HSE predicts that the inner-shell 2p3/2 electrons of Al atoms in AlSiTe [No. 166] has a core-level-to-VBM binding energy difference of 73.52 eV.
HSE gives the inner-shell 3d5/2 electrons of Mo atoms in CaMoO3 [No. 62] a core-level-to-VBM binding energy difference of 227.33 eV.
HSE gives the O 1s core level of ZnInGaO4 [Cmcm] a core-level-to-VBM binding energy difference of 527.16 eV.
r²SCAN predicts that the inner-shell 3d electrons of Zr atoms in pyrochlore-type lanthanum zirconium oxide (reference: zirconium, in space group 194) has a core-level-to-VBM binding energy difference of 179.09 eV, a shift in binding energy of 0.29 eV, a core-level shift excluding final-state screening of -1.90 eV and a final-state screening contribution to the chemical shift of 2.19 eV.
r²SCAN gives the O 1s core level of YAlO3 [Pnma] (reference: IrO2, in space group 136) a core-level-to-VBM binding energy difference of 528.07 eV, a shift in binding energy of -1.93 eV, a core-level shift excluding final-state screening of -4.05 eV and a final-state screening contribution to the chemical shift of 2.13 eV.
r²SCAN gives the inner-shell 2p electrons of S atoms in 3R-niobium disulphide (reference: 2H-TaS2, in space group 194) a core-level-to-VBM binding energy difference of 160.72 eV, a shift in binding energy of -0.09 eV, a core-level shift excluding final-state screening of -0.17 eV and a final-state screening contribution to the chemical shift of 0.08 eV.